| Formula | Space group | Case | Method | Remark | Trapping energy [eV] |
|---|---|---|---|---|---|
| Ag₂GeTeS₂ | Imm2 | self-trapped electron polaron | r2SCAN+rVV10 | no self-trapped carrier was found | 0.00 |
| 3R-WSe₂ | - | self-trapped electron polaron | r2SCAN+rVV10 | no self-trapped carrier was found | 0.00 |